Simulation summary

When mobile holes (h⁺) in monoclinic LiSbS2 (C2/c, monoclinic) is calculated with HSE06+SOC, the Seebeck coefficient (1e+18 cm⁻³ doping, 300 K) is 342 μV/K, the Seebeck coefficient (1e+19 cm⁻³ doping, 300 K) is 159 μV/K and the Seebeck coefficient (1e+20 cm⁻³ doping, 300 K) is 48 μV/K.
We ran r²SCAN+rVV10 on the 121Sb Mössbauer parameters of monoclinic La4Bi2SbSe (P2/m, monoclinic) and found that its Sb isomer shift δ (vs. InSb) is 1.11 mm/s, its Sb Mössbauer quadrupole coupling constant e²qQ is -0.76 mm/s, its EFG V_zz (Sb) is 1.73 ×10²¹ V/m² and its antimony electric field gradient (EFG) asymmetry parameter is 0.73.
We ran r2SCAN on rhombohedral Cs2HfTe3O12 (R-3m, rhombohedral) and found that its EFG V_zz (Cs) is -1.28 ×10²¹ V/m², its cesium electric field gradient (EFG) asymmetry parameter is 0.00, its Cs NQCC (absolute value) is 0.106 MHz, its frequency of the uppermost Cs NQR line is 0.023 MHz, its EFG V_zz (Hf) is -13.7 ×10²¹ V/m² and its hafnium electric field gradient (EFG) asymmetry parameter is 0.00.
When monoclinic C5H12ClN (P2_1/c, monoclinic) is calculated with r²SCAN+rVV10, the calculated smallest direct gap is 3.83 eV.